Computed values

formula	space group	theory	conventional cell volume [Å³]	number of atoms in the cell	volume per atom [Å³]
CdSn2O2Br2	C2/m	vdW-DF3-opt2	315.5	14	22.54